Simulation summary

With r²SCAN, we obtain for C15 CuBe2 an electron phonon coupling lambda of 0.17, a three lowest branches share of lambda of 19 %, a superconducting temperature of 0.00 K, a superconducting temperature anisotropic of 0.00 K, a Sommerfeld coefficient with phonon enhancement of 1.2 mJ/(K² mol of formula units) and a states of both spins at Fermi level of 0.14 per eV per atom.
Calculations on orthorhombic NiCu3 (space group Pmmm) with r²SCAN yield an electron phonon coupling lambda of 0.10, a three lowest branches share of lambda of 32 %, a superconducting temperature of 0.00 K, a superconducting temperature anisotropic of 0.00 K, a Sommerfeld coefficient with phonon enhancement of 4.7 mJ/(K² mol of formula units) and a states of both spins at Fermi level of 0.45 per eV per atom.
With PBEsol+SOC, we obtain for orthorhombic TiW3 (space group Immm) an electron phonon coupling lambda of 0.34, a three lowest branches share of lambda of 28 %, a superconducting temperature of 0.00 K, a superconducting temperature anisotropic of 0.11 K, a Sommerfeld coefficient with phonon enhancement of 9.8 mJ/(K² mol of formula units) and a states of both spins at Fermi level of 0.78 per eV per atom.
With r²SCAN, we obtain for hexagonal ScOsGe (space group P-62m) an electron phonon coupling lambda of 0.35, a three lowest branches share of lambda of 25 %, a superconducting temperature of 0.00 K, a superconducting temperature anisotropic of 0.37 K, a Sommerfeld coefficient with phonon enhancement of 2.1 mJ/(K² mol of formula units) and a states of both spins at Fermi level of 0.22 per eV per atom.
Calculations on tetragonal YPd5Al2 (space group I4/mmm) with r²SCAN yield an electron phonon coupling lambda of 0.13, a three lowest branches share of lambda of 23 %, a superconducting temperature of 0.00 K, a superconducting temperature anisotropic of 0.00 K, a Sommerfeld coefficient with phonon enhancement of 4.9 mJ/(K² mol of formula units) and a states of both spins at Fermi level of 0.23 per eV per atom.
With r²SCAN, we obtain for CaNiGe (space group P4/nmm) an electron phonon coupling lambda of 0.51, a three lowest branches share of lambda of 44 %, a superconducting temperature of 1.1 K, a superconducting temperature anisotropic of 1.3 K, a superconducting temperature by McMillan's formula of 1.2 K and a superconducting temperature by Allen and Dynes formula of 1.3 K.
Calculations on tetragonal ZrCuSn2 (space group P4/nmm) with r²SCAN yield an electron phonon coupling lambda of 0.51, a three lowest branches share of lambda of 33 %, a superconducting temperature of 0.88 K, a superconducting temperature anisotropic of 1.0 K, a superconducting temperature by McMillan's formula of 1.1 K and a superconducting temperature by Allen and Dynes formula of 1.1 K.
Calculations on L12 MgAg3 with r²SCAN yield an electron phonon coupling lambda of 0.20, a three lowest branches share of lambda of 34 %, a superconducting temperature of 0.00 K, a superconducting temperature anisotropic of 0.00 K, a Sommerfeld coefficient with phonon enhancement of 3.1 mJ/(K² mol of formula units) and a states of both spins at Fermi level of 0.28 per eV per atom.
Calculations on Nb6RuIn (space group Pm-3) with r²SCAN yield an electron phonon coupling lambda of 0.63, a three lowest branches share of lambda of 14 %, a superconducting temperature of 3.8 K, a superconducting temperature anisotropic of 4.4 K, a superconducting temperature by McMillan's formula of 4.1 K and a superconducting temperature by Allen and Dynes formula of 4.2 K.